First-principles data

mercury gallium aluminum selenide HgGaAlSe4 (I-4, No. 82) | r²SCAN+rVV10 | Hg 5d orbital occupancy per atom 10 | band center ε_5d − E_VBM of occupied Hg states -6.19 eV | Ga 4s orbital occupancy per atom 1.0 | band center ε_4s − E_VBM of occupied Ga states -6.93 eV | Ga 4p orbital occupancy per atom 1.7 | Al 3p orbital occupancy per atom 1.7
TaPd6Ag3 (P21/m) | r2SCAN | Ta 5d orbital occupancy per atom 3.6 | occupied Ta 5d band center relative to the Fermi level -3.62 eV | Pd 4d orbital occupancy per atom 9.3 | occupied Pd 4d band center relative to the Fermi level -2.93 eV | Ag 4d orbital occupancy per atom 9.8 | occupied Ag 4d band center relative to the Fermi level -4.40 eV
intermetallic La2Mg3Ni2Al (Cm, No. 8) | r2SCAN | La 5d orbital occupancy per atom 2.7 | occupied La 5d band center relative to the Fermi level -1.94 eV | La 4f orbital occupancy per atom 0.2 | occupied La 4f band center relative to the Fermi level -1.35 eV | Ni 3d orbital occupancy per atom 9.0 | occupied Ni 3d band center relative to the Fermi level -1.83 eV
intermetallic SrAg10Zn2 (Fmmm, No. 69) | r2SCAN | Ag 4d orbital occupancy per atom 9.9 | occupied Ag 4d band center relative to the Fermi level -4.90 eV | Zn 3d orbital occupancy per atom 10 | occupied Zn 3d band center relative to the Fermi level -7.67 eV
lanthanum uranium sulfide LaUS3 (Pnma, No. 62) | r2SCAN | S 3p orbital occupancy per atom 4.5 | occupied S 3p band center relative to the Fermi level -3.94 eV
intermetallic Y2Ir4InSn3 (P-4m2, No. 115) | r2SCAN | In 5p orbital occupancy per atom 2.1 | occupied In 5p band center relative to the Fermi level -3.84 eV | Sn 5s orbital occupancy per atom 1.3 | occupied Sn 5s band center relative to the Fermi level -8.36 eV | Sn 5p orbital occupancy per atom 2.8 | occupied Sn 5p band center relative to the Fermi level -3.76 eV
intermetallic MoMn2Pt9 (P4/mmm, No. 123) | r2SCAN | Mo 4d orbital occupancy per atom 5.1 | occupied Mo 4d band center relative to the Fermi level -3.53 eV | Mn 3d orbital occupancy per atom 5.5 | occupied Mn 3d band center relative to the Fermi level -2.93 eV | Pt 5d orbital occupancy per atom 9.0 | occupied Pt 5d band center relative to the Fermi level -3.65 eV
GdPd2Ga (Pnma) | r2SCAN | Ga 4s orbital occupancy per atom 1.2 | occupied Ga 4s band center relative to the Fermi level -6.91 eV | Ga 4p orbital occupancy per atom 2.3 | occupied Ga 4p band center relative to the Fermi level -2.87 eV
In2NpBr4Cl2 (C2/m, No. 12) | r²SCAN+U | In 5s orbital occupancy per atom 1.9 | band center ε_5s − E_VBM of occupied In states -1.90 eV | In 5p orbital occupancy per atom 0.7 | Np 6d orbital occupancy per atom 2.2 | Np 5f orbital occupancy per atom 3.8 | band center ε_5f − E_VBM of occupied Np states -1.40 eV
intermetallic Y2In3Sn3 (Pmmm, No. 47) | r2SCAN | Y 4d orbital occupancy per atom 2.3 | occupied Y 4d band center relative to the Fermi level -2.59 eV | In 5s orbital occupancy per atom 1.2 | occupied In 5s band center relative to the Fermi level -5.36 eV | In 5p orbital occupancy per atom 1.9 | occupied In 5p band center relative to the Fermi level -3.45 eV
Hf4BiSbP2 (P-6m2, No. 187) | r2SCAN | Sb 5s orbital occupancy per atom 1.5 | occupied Sb 5s band center relative to the Fermi level -9.93 eV | Sb 5p orbital occupancy per atom 3.6 | occupied Sb 5p band center relative to the Fermi level -3.11 eV | P 3p orbital occupancy per atom 3.7 | occupied P 3p band center relative to the Fermi level -4.52 eV
rubidium potassium thallium chloride Rb4KTl3Cl8 (R-3m, No. 166) | r²SCAN+rVV10 | Rb 4p orbital occupancy per atom 6.0 | band center ε_4p − E_VBM of occupied Rb states -9.07 eV | K 3p orbital occupancy per atom 6.0 | band center ε_3p − E_VBM of occupied K states -11.79 eV | Tl 6s orbital occupancy per atom 1.9 | band center ε_6s − E_VBM of occupied Tl states -2.87 eV